Calculated properties

Crystal; Space group; Theory; Remark; Result
As1 B2 Bi1; No. 115; PBE+SOC; -; "cell volume 69.22 Å³; number of atoms in the cell 4"
Ag1 As1 Ca1 O4; No. 63; PET-OMat-S (machine-learned potential); -; "cell volume 404.6 Å³; number of formula units Z 4"
NbW5Mo2; P4/mmm; r2SCAN; -; cell volume (Z = 2) 256.8 Å³
C24H15BiF6O8S8; No. 2; LDA; -; cell volume (Z = 1) 655.2 Å³
LaTa2Ru3; P4/mmm; OFR2; -; "cell volume 105.9 Å³; number of atoms in the cell 6"
InBiOTe; P4/nmm; SevenNet-l3i5 (machine-learned potential); -; "cell volume (8 atoms) 196.3 Å³; volume per atom 24.54 Å³"
Br6 In3 Li1; No. 14; r²SCAN+rVV10; -; cell volume (Z = 2) 582.0 Å³
NpCuSbO; P4/nmm; CHGNet 0.3.0 (machine-learned potential); doubtful: it relaxed to a cell whose proportions differ from the given one's by over 8%; cell volume (Z = 2) 147.5 Å³
Ga3 Pd12 W1; No. 123; r2SCAN; -; "cell volume 235.8 Å³; number of atoms in the cell 16"
La5 Mn3 N8; No. 47; r2SCAN; -; "cell volume (Z = 1) 237.4 Å³; volume per atom 14.84 Å³"
2H-AuAlO2; No. 194; LAK; -; cell volume (8 atoms) 92.21 Å³
CsKAl2Pb2; P4mm; PET-MAD-S 1.6 (machine-learned potential); -; "cell volume 206.9 Å³; number of atoms in the cell 6"
Al2 Ni1 Pt5; No. 139; PBEsol; -; "cell volume 224.3 Å³; number of atoms in the cell 16"
Hg5Mg2Te7; R-3m; SevenNet-l3i5 (machine-learned potential); -; "cell volume (hexagonal axes, 42 atoms) 1204 Å³; volume per atom 28.66 Å³"
Pt6 Sn1 Ti1; No. 123; HSE06; -; cell volume (8 atoms) 124.5 Å³
Au2 Cs1 H6 Rb1; No. 119; SevenNet-0 (machine-learned potential); -; "cell volume 296.2 Å³; number of formula units Z 2"
Ba1 Tb2 Te4; No. 62; r2SCAN; -; "cell volume 1011 Å³; number of formula units Z 4"
Bi3 Ni2 Sb1; No. 4; PBE; -; "cell volume (Z = 2) 275.6 Å³; volume per atom 22.97 Å³"
Na2Cd3S4; P-43m; PBEsol; -; "cell volume 221.7 Å³; number of atoms in the cell 9; volume per atom 24.63 Å³"
Al1 Cu2 In1 O4; No. 10; PW91; -; "cell volume 97.92 Å³; number of formula units Z 1; volume per atom 12.24 Å³"
NbMo3WAl; Cm; HSE06; -; "cell volume 189.8 Å³; number of atoms in the cell 12"
Bi1 I1; No. 221; LDA; -; cell volume (2 atoms) 61.02 Å³
Al1 Mn2 Pt1; No. 59; r2SCAN; -; cell volume (Z = 2) 115.0 Å³
rutile SnO2; No. 136; PBEsol; -; "cell volume 73.39 Å³; number of formula units Z 2; volume per atom 12.23 Å³"